{"compound": "Ta2AuAl", "system": "(110) film, about 8 Å thick, with Ga for the outermost Al", "method": "SG4", "work function [eV]": 4.5}
{"compound": "Lu₂Ni₃B₆ (010)", "space_group": "Cmmm, No. 65", "system": "2 B termination above Ni₃B₂", "method": "r2SCAN", "work function [eV]": 5.2}
{"compound": "Fe₅Ni₇ (001)", "space_group": "C2/m, No. 12", "system": "FeNi₂ termination above Fe₂Ni", "method": "r2SCAN", "work function [eV]": 4.6}
{"compound": "Zr₂CSb (101̄0)", "space_group": "P6₃/mmc, No. 194", "method": "r2SCAN", "work function [eV]": 4.2}